First-principles data

r2SCAN gives triclinic Al3Ga2Ag2 (space group P-1, #2) a hyperbolic window width of 0.00 eV and a mean interband ε″ (800–2500 nm) of 62.
r2SCAN predicts that orthorhombic Ir2Y6Ge (space group Immm, #71) has an average QTAIM atomic volume of Y of 20.7 Å^3, an average QTAIM atomic volume of Ir of 33.1 Å^3 and an average QTAIM atomic volume of Ge of 39.8 Å^3.
r2SCAN gives trigonal Sn2Pd4Ti3 (space group P-3m1, #164) a saturation magnetization of 0.18 T and a spin polarization ratio at the Fermi level of 29 %.
r2SCAN gives orthorhombic Ni2Zr3Sc (space group Pmc21, #26) a bare plasma frequency ω_pl of 2.41 eV, a square root of the mean-square Fermi velocity of 2.39 ×10⁵ m/s, a resistivity–mean free path product (ρλ) of 21.7 ×10⁻¹⁶ Ω m², a smallest principal plasma frequency of 1.94 eV, a max. plasma freq. of 3.06 eV and an electrical resistivity times electron mean free path (ρ·λ) for transport along the best axis of 14.6 ×10⁻¹⁶ Ω m².
r2SCAN gives rhombohedral Sc2(SeO3)3·3H2O (space group R3c, #161) a CBM effective mass of 7.20 m_e.
r2SCAN gives tetragonal Ni2SrSb2 (space group P4/nmm, #129) an occupation n_3d per Ni atom of 9.0, an occupied Ni 3d band centre relative to E_F of -1.76 eV, an occupation n_5s per Sb atom of 1.7, an occupied Sb 5s band centre relative to E_F of -9.86 eV, an occupation n_5p per Sb atom of 3.9 and an occupied Sb 5p band centre relative to E_F of -3.51 eV.
r2SCAN predicts that orthorhombic MgYSi (space group Pnma, #62) has an average partial charge on yttrium by Bader partitioning of 1.49 e, an average partial charge on magnesium by Bader partitioning of 1.45 e and an average partial charge on silicon by Bader partitioning of -2.94 e.
r2SCAN predicts that the (100) surface of Tl3TaS4 (space group I-43m) has a surface energy σ of 0.2 J m⁻².
r2SCAN+rVV10 gives Sr2ScO3I (space group P4/nmm) an atomic volume of 19 Å³ per atom.
r2SCAN gives trigonal Al2GaScO6 (space group P-3m1, #164) a lattice parameter a of 3.140 Å and a c-axis lattice parameter of 11.66 Å.
r2SCAN predicts that orthorhombic PdY4Se3 (space group Cmmm, #65) has an average QTAIM atomic volume of Y of 16.1 Å^3, an average QTAIM atomic volume of Pd of 33.6 Å^3 and an average QTAIM atomic volume of Se of 32.1 Å^3.
r2SCAN gives tetragonal barium tetrafluoridobromate(III) (BaBr2F8) (space group I-4, #82) an electron effective mass in the ab plane of 7.0 m_e and an electron mass parallel to the c-axis of 8.0 m_e.
r2SCAN+U predicts that quadruple perovskite CaCu3Mn4O12 (space group Im-3) has a mean vibrational wavenumber of the Ca sublattice of 217 cm⁻¹, a mean vibrational wavenumber of the Cu sublattice of 222 cm⁻¹, a mean vibrational wavenumber of the Mn sublattice of 323 cm⁻¹ and a mean vibrational wavenumber of the O sublattice of 459 cm⁻¹.
r2SCAN gives orthorhombic Cu2MgY2 (space group Cmmm, #65) a principal EFG component V_zz at the Y site of -1.52 ×10²¹ V/m², an Y quadrupolar asymmetry parameter η_Q of 0.63, a principal EFG component V_zz at the Mg site of -1.39 ×10²¹ V/m², a Mg quadrupolar asymmetry parameter η_Q of 0.48, a Mg quadrupolar coupling constant C_Q (absolute value) of 6.69 MHz and a highest-frequency Mg NQR line of 1.93 MHz.
PBEsol+DMFT predicts that a (11-20) slab of trigonal MnTlSbI6 (space group P312, #149) (3.8 Å thick) has a maximum long-time d-shell magnetic moment in the paramagnetic phase of 4.866 μB and a maximum instantaneous local moment of a d shell of 4.880 μB.
LDA (VWN) predicts that orthorhombic VTiGe2Si2 (space group F222, #22) has a DOS within ~0.2 eV of E_F of 0.364 states/eV per atom.
r2SCAN gives orthorhombic CuCa2Ge3 (space group Fmmm, #69) (remark: metallic, and in good metals electrons carry most of the heat) a Pugh ratio (K/G) of 1.36, a speed of longitudinal sound waves of 5.20 km s⁻¹, a transverse sound velocity of 3.17 km s⁻¹, a mean sound velocity v_m of 3.50 km s⁻¹, a Debye temperature θ_D of 375 K and a minimum lattice thermal conductivity of 0.83 W/(m K).
r2SCAN gives tetragonal Ni4La2P3 (space group I-4m2, #119) a principal EFG component V_zz at the La site of 7.24 ×10²¹ V/m², a La quadrupolar asymmetry parameter η_Q of 0.43, a La quadrupolar coupling constant C_Q (absolute value) of 36.1 MHz and a highest-frequency La NQR line of 7.58 MHz.
DD-r2SCANH gives rhombohedral GaRbC2O6 (space group R-3, #148) (cell parameters taken from RbAlC2O6) a theoretical electronic band gap of 8.6 eV.
r2SCAN+rVV10 predicts that triclinic C22H26F4I2N4O2 (space group P-1, #2) has a C45 of -5.7 GPa, a C46 of 2.2 GPa and a C56 of -2.1 GPa.
r2SCAN gives BaAcAg4 (space group P6/mmm) an Ag–Ag nearest-neighbor distance of 2.80 Å, a minimum actinium–silver bond distance d_min of 3.39 Å and a minimum barium–silver bond distance d_min of 3.62 Å.
PBEsol gives orthorhombic chromium monocarbide (CrC) (space group Cmcm, #63) a DOS within ~0.4 eV of E_F of 0.568 states/eV per atom.
GW (G₀W₀@r2SCAN) predicts that trigonal Cd2Hg2S3Se (space group P3m1, #156) has a theoretical electronic band gap of 0.7 eV.
r2SCAN predicts that tetragonal NiCo3Y2As4 (space group P-4m2, #115) has an atomic volume of 16 Å³ per atom.